Calculated properties

KAlSiS4 (space group I-4) by DFT (LDA) → piezoelectric coefficient e33 along the direction of its maximum 0.26 C m⁻², d33,max 8.1 pC/N, maximum piezoelectric voltage constant g33 124.5 mV m/N, highest piezoelectric charge constant in shear 17.4 pC/N, piezoelectric d coefficient for hydrostatic loading 0.0 pC/N, maximum electromechanical coupling coefficient k_t² 2.3 %
tetragonal potassium tetraperoxoniobate (K3Nb(O2)4) (space group #121) by DFT-r2SCAN → piezoelectric coefficient e33 along the direction of its maximum 0.38 C m⁻², maximum effective transverse piezoelectric coefficient e31,f 0.88 C m⁻², piezoelectric d coefficient for hydrostatic loading 0.0 pC/N
monoclinic BiLaNb2O8 (space group #5) by DFT-PBEsol → piezoelectric coefficient e33 along the direction of its maximum 1.79 C m⁻², d33,max 20.9 pC/N, maximum piezoelectric voltage constant g33 59.9 mV m/N, highest piezoelectric charge constant in shear 37.8 pC/N, piezoelectric d coefficient for hydrostatic loading 0.2 pC/N, maximum electromechanical coupling coefficient k_t² 5.2 %